Simulation summary

Compound & Space group & Case & Functional & Remark & Result \\
\hline
PtNi7 & P-6m2 & +2.4% biaxial strain in the (0001) plane & r2SCAN & - & magnetization M 0.7 Bohr magnetons per atom \\
lithium niobate-type magnesium titanate & - & H$_{\mathrm{i}}$ defect, under the most favorable growth conditions for the defect & r²SCAN with HSE06 band edges & - & defect formation energy of the +1 charge state for E$_F$ at the valence band edge -2.16 eV; defect formation energy of the 0 charge state for E$_F$ at the valence band edge 2.05 eV; defect formation energy of the -1 charge state for E$_F$ at the valence band edge 6.69 eV \\
Ba2Pd6GaSi & C2/m & - & r2SCAN & - & V$_{zz}$(Ba) -3.11 ×10²¹ V/m²; EFG asymmetry parameter η at the Ba site 0.72; magnitude of the Ba quadrupole coupling constant 17.7 MHz; maximum barium nuclear quadrupole resonance (NQR) frequency 9.60 MHz; V$_{zz}$(Ga) -13.8 ×10²¹ V/m²; EFG asymmetry parameter η at the Ga site 0.27 \\
Nb4Mo2C3As3 & C2/c & - & r2SCAN & - & closest Mo–C contact distance 2.17 Å; closest Nb–C contact distance 2.21 Å; closest Mo–As contact distance 2.65 Å \\
orthorhombic TlFeMo$_2$O$_8$ & Pnma & - & r²SCAN+U & - & B/G 1.33; longitudinal acoustic velocity 3.33 km/s; transverse elastic wave velocity v$_t$ 2.04 km/s; average sound velocity 2.25 km/s; Debye temperature T$_D$ 268 K; minimal lattice thermal conductivity (k$_{min}$) 0.66 W/(m·K) \\
ScV2N3 & Immm & - & LDA & doubtful: it includes the strain energy of another functional's geometry & heat of formation -1.9 eV per atom \\
hexagonal BaPdO$_3$ & P6$_3$cm & for T = 600 K & r2SCAN & - & median mean free path of heat-carrying phonons 10 nm; median v$_g$ of heat-carrying phonons 4.6 km/s; median τ$_{ph}$ (heat carriers) 2.1 ps \\
monoclinic Ca$_3$Ge$_3$Si & C2/m & - & r2SCAN & - & resistivity × MFP, worst axis 57.6 ×10⁻¹⁶ Ω m² \\
monoclinic Bi$_2$ZnO$_4$ & C2/m & - & r²SCAN+rVV10 & - & cell volume per atom 15 Å³/atom \\
tetragonal Ce$_2$WC$_2$ & P4$_2$/mnm & - & r2SCAN & - & resistivity × MFP, worst axis 114 ×10⁻¹⁶ Ω m² \\
orthorhombic Nb$_5$Co$_6$Pt & Immm & - & SevenNet-0 (machine-learned potential) & doubtful: it relaxed to a cell whose proportions differ from the given one's by over 8% & cell volume per atom 14 Å³/atom \\
SrCrVO5 & C2/c & - & r²SCAN+U & - & mean force-constant self-term for Sr 121 N/m; mean force-constant self-term for Cr 307 N/m; mean force-constant self-term for V 776 N/m; mean force-constant self-term for O 232 N/m \\